Formula, Symmetry, System, Method, Result
LuCoBN, "P4/nmm, No. 129", -, DFT-LDA, electronic density of states near the Fermi level (within about 0.2 eV) 0.249 states/eV per atom
InAsS, "P2₁/m, No. 11", -, r2SCAN+rVV10, vibrational free energy at 50 K 28 meV atom⁻¹; vibrational free energy at 100 K 23 meV atom⁻¹; vibrational free energy at 298 K -32 meV atom⁻¹; vibrational free energy at 600 K -176 meV atom⁻¹; vibrational free energy at 1000 K -426 meV atom⁻¹
chalcopyrite BeGeN₂, -, -0.8% biaxial strain in the (100) plane, r²SCAN, "lowest zone-center optical phonon frequency (negative if imaginary) 268.4 cm^-1; mean phonon thermal conductivity κ_ph at a temperature of 300 K 78.45 W m⁻¹ K⁻¹; κ_L (⊥ c, 300 K) 74.71 W m⁻¹ K⁻¹; κ_L along the c axis at 300 K 85.94 W m⁻¹ K⁻¹; average κ_L at 300 K (isotopically pure) 95.51 W m⁻¹ K⁻¹"
half-Heusler HfCoSb, -, -, r²SCAN, mean Bader charge on hafnium atoms 1.56 e; mean Bader charge on cobalt atoms -0.99 e; mean Bader charge on antimony atoms -0.57 e